## B2 ScIr (Pm-3m)
r2SCAN meta-GGA results
total spin moment: 0.00 μB/formula unit

## Zr11Ge5O32 (P-4)
r2SCAN meta-GGA results
total spin moment: 0.00 μB/formula unit

## Fe$_{4}$Hf$_{7}$Ta$_{4}$Ti (C2/m)
DFT (PBEsol) results
remark: doubtful: it relaxed to a cell whose proportions differ from the given one's by over 8%; another spin order may be lower
total spin moment: 2.21 μB/formula unit

## CrNbSe4S (P21/m)
r2SCAN+rVV10 results
total spin moment: 2.86 μB/formula unit